r2SCAN with HSE06 band edges predicts that interstitial O in Li2PdO2 (Immm) (remark: further charges may be stable) has a (0/-) level relative to the valence band maximum of 2.19 eV and a (0/-) level's depth below the conduction band minimum of 1.00 eV. vdW-DF2 predicts that Au2ZnGeTe4 (I-42m) has a mean atomic volume of 34.7 Å³/atom. r2SCAN+rVV10 with HSE06 band edges gives GaSe (0001) [P63/mmc] covered by Pd3Te2 (021) (remark: this method failed a lab check: a barrier's change between two metals on one substrate) an n-type SBH of 0.75 eV and a p-type SBH of 1.04 eV. vdW-DF3-opt1 gives LaAlO3 (Imma) a minimum optical phonon frequency ω_min at the Γ point (imaginary modes negative) of 28.71 cm^-1. SOGGA11 predicts that ZnPdNiIn (F-43m) has a minimum optical phonon frequency ω_min at the Γ point (imaginary modes negative) of 112.4 cm^-1. r2SCAN predicts that LaBS3 (C2/m) has a mean atomic volume of 19.7 Å³/atom. r2SCAN gives Sc3C2Ge (P63/mmc) a mean atomic volume of 15.5 Å³/atom. r2SCAN predicts that UCu4Au (F-43m) has a σ_abs/V for a small spherical nanoparticle in water at λ = 400–700 nm of 12 μm²/μm³ and a σ_abs/V for a small spherical nanoparticle in water at λ = 700–1350 nm of 7.1 μm²/μm³. r2SCAN predicts that NiRhAu2 (P4mm) has an intensity reflection coefficient at 450 nm of 63 %, an intensity reflection coefficient at 550 nm of 70 %, an intensity reflection coefficient at 633 nm of 70 % and an intensity reflection coefficient at 650 nm of 70 %. r2SCAN gives Au4Ge (Cmmm) an elastic constant C44 of 29.0 GPa, an elastic constant C55 of 3.2 GPa and an elastic constant C66 of 20.2 GPa. r2SCAN predicts that Mg2HfZr4 (Cmmm) has an unscreened Drude plasma frequency ħω_p of 3.48 eV, a lowest of the three principal unscreened plasma energies of 2.34 eV, a lowest plasmon energy ħω_pl of 15.45 eV, a Q_LSP (−ε′/ε″) at 633 nm of 0.42, an α_s (opaque sample) of 34 % and a T_vis of a 10 nm film of 23 %. r2SCAN predicts that the (001) face of Sc4Pd3Zn (P4/mmm) (Sc termination above Pd, Sc, Pd, Sc and Zn) has a work function φ of 3.56 eV. HSE03 gives Pt2NiAl3 (P-4m2) a density of states within about 0.4 eV of the Fermi energy of 0.389 states/eV per atom. HSE06 gives a Mn_i center in wurtzite GaN (remark: further charges may be stable) a (2+/+) level relative to the valence band maximum of 2.84 eV and a (2+/+) level's depth below the conduction band minimum of 0.36 eV. r2SCAN+rVV10 shifted to the HSE06 gap gives Cs2LiScSb2 (Ibam) a n_∞ of 2.60, an optical dielectric constant of 6.78, a refractive index at 589 nm of 3.13, an optical anisotropy Δn in the long-wavelength limit of 0.232, a birefringence at 589 nm of 0.382 and a lowest photon energy with direct absorption coefficient α_dir ≥ 1 μm⁻¹ of 1.88 eV. r2SCAN+U predicts that Dy3FeO6 (Cmc21) has a number of electrons in occupied 5d states per Dy atom of 1.2, an occupied Dy 5d band centre relative to the VBM of -2.54 eV, a number of electrons in occupied 3d states per Fe atom of 5.7, an occupied Fe 3d band centre relative to the VBM of -4.97 eV, a number of electrons in occupied 2p states per O atom of 5.0 and an occupied O 2p band centre relative to the VBM of -1.96 eV.